{"formula": "Pt2AgGa2", "sg": "P-3m1", "xc": "r2SCAN meta-GGA", "volume of the conventional unit cell (5 atoms) [Å³]": 85.78}